First-principles data

Within r²SCAN+rVV10, C3HAg2N3O3 (#15) is found to have an elastic stiffness C46 of 15.0 GPa.
Within HSE06+D3(BJ), La4Te3SeS2 (#6) is found to have an atomic volume of 32.4 Å³/atom.